## güggenite (MgCu2O3)
GGA-PBEsol results
unit cell volume (12 atoms): 119.2 Å³
volume per atom: 9.929 Å³

## Ca2PtO4 (Pbam)
r²SCAN results
cell volume V: 175.6 Å³
number of atoms in the cell: 14
volume per atom: 12.54 Å³

## La5Ta2O12 (C2/m, #12)
r²SCAN results
cell volume: 592.4 Å³
number of formula units Z: 2

## Th7Rh3 (P63mc)
LAK results
cell volume V: 580.2 Å³
number of formula units Z: 2
volume per atom: 29.01 Å³

## Nb2CrRu (Fm-3m, #225)
r²SCAN results
volume of the conventional unit cell: 243.8 Å³
number of formula units Z: 4

## K2V(PO4)2 (P-3, #147)
r²SCAN+U results
conventional cell volume: 189.2 Å³
number of atoms in the cell: 13

## α-HgS
rev-vdW-DF2 results
cell volume: 144.9 Å³
number of formula units Z: 3

## YZr5Al4 (P4/mmm, #123)
r²SCAN results
volume of the unit cell (Z = 1): 207.3 Å³

## Li3NbO4 (I-42m, #121)
HSE results
unit cell volume: 181.9 Å³
number of formula units Z: 2
volume per atom: 11.37 Å³

## ZrNiAu (Pnma, #62)
r²SCAN results
cell volume V: 198.5 Å³
number of formula units Z: 4

## C5H6N3NaO7 (P2_1/m, #11)
r²SCAN+rVV10 results
unit-cell volume: 421.5 Å³
number of formula units Z: 2
volume per atom: 9.580 Å³

## rock-salt MgS (Fm-3m)
r²SCAN results
unit cell volume (8 atoms): 140.0 Å³